DFT results

Q: What does r2SCAN give for monoclinic TlYW2O8 (No. 15)?
A: The unit cell volume (Z = 4) is 640.3 Å³ and the volume per atom is 13.34 Å³.

Task: estimate the PBE result for TiMoSi4 (F222).
Answer: unit cell volume 332.7 Å³, number of atoms in the cell 24 and volume per atom 13.86 Å³

Q: What does r2SCAN give for hexagonal Li2PtSi3 (No. 194)?
A: The unit cell volume (Z = 2) is 172.6 Å³.

Q: What does HSE06 give for WAl5 (R32)?
A: The unit cell volume (hexagonal axes, 18 atoms) is 273.5 Å³.

Task: estimate the r2SCAN result for tetragonal TiCrMn (No. 107).
Answer: unit cell volume 74.89 Å³ and number of formula units Z 2

Task: estimate the MACE-MPA-0 (machine-learned potential) result for orthorhombic Cs2AgAuBr5Cl (No. 42).
Answer: unit cell volume (Z = 4) 1450 Å³

Q: What does PBE give for tetra-auricupride (AuCu)?
A: The unit cell volume is 30.00 Å³ and the number of atoms in the cell is 2.

Task: estimate the r2SCAN result for triclinic Ba3GaN3HF (No. 2).
Answer: unit cell volume 329.6 Å³ and number of formula units Z 2

Q: What does PET-OMat-S (machine-learned potential) give for orthorhombic In2Al2AsSb3 (No. 25)?
A: The unit cell volume is 251.1 Å³ and the number of formula units Z is 1.

Q: What does PET-OMat-S (machine-learned potential) give for rhombohedral RbCO3 (No. 167)?
A: The unit cell volume (hexagonal axes) is 640.3 Å³, the number of formula units Z is 6 and the volume per atom is 21.34 Å³.

Task: estimate the r2SCAN+rVV10 result for tetragonal KLi2Ba2F7 (No. 139).
Answer: unit cell volume 344.6 Å³ and number of formula units Z 2

Task: estimate the PBEsol result for tetragonal Sc2Pd2Pb (No. 127).
Answer: unit cell volume (10 atoms) 189.9 Å³

Task: estimate the PBEsol result for trigonal Cd6S3Se2Te (No. 156).
Answer: unit cell volume (Z = 1) 327.5 Å³

Task: estimate the BLYP result for D023 HfAl3 (I4/mmm).
Answer: unit cell volume (Z = 4) 284.2 Å³

Task: estimate the MACE-MPA-0+D3(BJ) (machine-learned potential) result for Cd3S2Se (P3m1).
Answer: unit cell volume (Z = 1) 158.8 Å³

Q: What does PET-OMat-S (machine-learned potential) give for Pd5Li (Cmmm)?
A: The unit cell volume is 177.6 Å³ and the number of formula units Z is 2.

Q: What does HSE03 give for In6Al2O (Fm-3m)?
A: The unit cell volume is 828.6 Å³, the number of atoms in the cell is 36 and the volume per atom is 23.02 Å³.

Task: estimate the r2SCAN+rVV10 result for CaHg3Se4 (P-43m).
Answer: unit cell volume (8 atoms) 243.4 Å³ and volume per atom 30.42 Å³

Q: What does PET-OMat-S (machine-learned potential) give for tetragonal Ta2Si (No. 140)?
A: The unit cell volume (12 atoms) is 194.3 Å³.

Task: estimate the PET-OMat-S (machine-learned potential) result for orthorhombic Ca2SiSe4 (No. 40).
Answer: unit cell volume (Z = 4) 748.0 Å³ and volume per atom 26.71 Å³

Task: estimate the PW91 result for B2 CoGa.
Answer: unit cell volume (Z = 1) 23.96 Å³

Task: estimate the PBEsol result for monoclinic Zn2(NH2)F3 (No. 8).
Answer: unit cell volume (Z = 2) 191.2 Å³

Task: estimate the r2SCAN+U+rVV10 result for monoclinic Bi2Sb3Te5 (No. 6).
Answer: unit cell volume 329.2 Å³, number of formula units Z 1 and volume per atom 32.92 Å³

Task: estimate the PBE+U result for orthorhombic NaMn2TlF7 (No. 44).
Answer: unit cell volume (44 atoms) 667.0 Å³